DFT results

r2SCAN+rVV10 predicts that C14H12Cl3N5Os in C2/c has an average volume per atom of 11.3 Å^3/atom. r2SCAN predicts that Zr$_{10}$As$_{11}$ (zirconium arsenide) in P$\bar{6}$m2 has an average volume per atom of 21.1 Å^3/atom.